DFT results

Compound  Symmetry  Functional  Result
orthorhombic Er2AlSi2  Immm, No. 71  r2SCAN  unit cell volume 196.4 Å³; number of atoms in the cell 10; volume per atom 19.64 Å³
tetragonal Ho3Ga2  I4/mcm, No. 140  r2SCAN  cell volume V 1951 Å³; number of atoms in the cell 80; volume per atom 24.39 Å³
rhombohedral IrB3S3  R3m, No. 160  r2SCAN  unit cell volume (hexagonal axes) 256.6 Å³; number of atoms in the cell 21
SnAu2F8  P-1  r2SCAN+D3(BJ)  cell volume (11 atoms) 159.8 Å³
Fr2Rb2Ag4Te3Se  Cm  PBEsol  volume of the unit cell 816.1 Å³; number of formula units Z 2; volume per atom 34.00 Å³
orthorhombic HfRuNiSi2  Cccm, No. 66  PBEsol  volume of the unit cell (Z = 4) 283.9 Å³
rhombohedral Mg4MnGe3O12  R-3, No. 148  r2SCAN+U  unit cell volume (hexagonal axes) 1163 Å³; number of formula units Z 6; volume per atom 9.690 Å³
tetragonal LuRhAu2  P4/mmm, No. 123  HSE06  volume of the conventional unit cell (Z = 1) 70.31 Å³
orthorhombic Cd2HgS2Te  Imm2, No. 44  LDA  cell volume (12 atoms) 317.5 Å³
tetragonal Mg4SSe2Te  I-42m, No. 121  PET-MAD-S 1.6 (machine-learned potential)  cell volume V 432.5 Å³; number of atoms in the cell 16
cubic Y12Co6Sn  Im-3, No. 204  r2SCAN  volume of the unit cell 920.4 Å³; number of atoms in the cell 38
orthorhombic Y20InSi11  Amm2, No. 38  r2SCAN  cell volume 1610 Å³; number of formula units Z 2; volume per atom 25.15 Å³
triclinic CuNi2TeO6  P1, No. 1  r2SCAN  cell volume 104.6 Å³; number of atoms in the cell 10
B2 PdCu  Pm-3m, No. 221  r2SCAN+rVV10  unit cell volume (2 atoms) 26.10 Å³
Sr4Al6WO16  I-43m  r2SCAN  cell volume V (Z = 2) 866.2 Å³
tetragonal CsBe4P3  P4/mmm, No. 123  revTPSS  volume of the conventional unit cell 135.2 Å³; number of atoms in the cell 8; volume per atom 16.90 Å³